DFT results

formula	space group	functional	result
GaGeAs	R-3m	MACE-MPA-0 (machine-learned potential)	volume of the unit cell (hexagonal axes, Z = 6) 430.3 Å³
TiW2O6F3	P3m1	DFT (PBEsol)	volume of the unit cell (12 atoms) 169.8 Å³
CeRhSb	Pnma	r2SCAN meta-GGA	volume of the unit cell 270.7 Å³; number of atoms in the cell 12
In3AlP3Sb	Pmm2	r2SCAN meta-GGA	volume of the unit cell 211.9 Å³; number of formula units Z 1
ScC3N5	P-6	r2SCAN+rVV10	volume of the unit cell 401.5 Å³; number of formula units Z 3
ordered GaTe0.5Se0.5	R3m	r2SCAN+rVV10	volume of the unit cell (hexagonal axes) 329.4 Å³; number of atoms in the cell 12
gamma′-Fe3NiN	-	DFT (PBEsol)	volume of the unit cell (Z = 1) 51.23 Å³
Nb3VN4	P63/mmc	r2SCAN meta-GGA	volume of the unit cell 167.5 Å³; number of formula units Z 2; volume per atom 10.47 Å³
Cs2As2P	Fmmm	DFT (PBEsol)	volume of the unit cell (40 atoms) 1504 Å³
δ-molybdenum mononitride	P63mc	PET-MAD-S 1.6 (machine-learned potential)	volume of the unit cell 161.0 Å³; number of formula units Z 8
MnGa2In6	P-62m	HSE06 hybrid DFT	volume of the unit cell 214.1 Å³; number of atoms in the cell 9
CdHgIn2Al2O8	Pm	DFT (PBE)	volume of the unit cell 179.6 Å³; number of atoms in the cell 14